| Formula | Symmetry | Case | Theory | Sb isomer shift δ (vs. InSb) [mm/s] | Antimony nuclear quadrupole coupling e²Qq [mm/s] | EFG V_zz (Sb) [×10²¹ V/m²] | Electric field gradient asymmetry η at the antimony nucleus |
|---|---|---|---|---|---|---|---|
| C₁₀H₁₆BrN₂O₂S₄Sb | P1̄, no. 2 | 121Sb Mössbauer spectroscopy | r2SCAN+rVV10 | -5.71 | 8.24 | -18.8 | 0.07 |
| Ba₄GaSbO₈ | Cmmm, no. 65 | 121Sb Mössbauer spectroscopy | r2SCAN | 7.70 | 1.81 | -4.12 | 0.04 |
| Y₆SbTe₂Se₃ | C2/m, no. 12 | 121Sb Mössbauer spectroscopy | r2SCAN+rVV10 | 1.75 | -0.23 | 0.52 | 0.18 |
| CaAl₂Sb₂O₇ | R32, no. 155 | 121Sb Mössbauer spectroscopy | r2SCAN | -2.16 | 15.09 | -34.4 | 0.00 |
| Ni3Sb2Te2 | C2/m | 121Sb Mössbauer spectrum | r2SCAN | -0.73 | -5.63 | 12.8 | 0.15 |
| LaPdSb | P6₃/mmc, no. 194 | 121Sb Mössbauer spectroscopy | r2SCAN+rVV10 | 1.95 | 4.26 | -9.71 | 0.00 |
| Ag₄Sb₃S₈ | R3̄m, no. 166 | 121Sb Mössbauer spectroscopy | r2SCAN | -5.66 | -2.01 | 4.58 | 0.06 |